{"compound": "HfTi2NiPd3As4", "space_group": "Pm", "method": "r2SCAN", "calculated band gap including spin-orbit coupling [eV]": 0.00}
{"compound": "CaAuP", "space_group": "P6₃/mmc", "method": "r2SCAN", "calculated band gap including spin-orbit coupling [eV]": 0.00}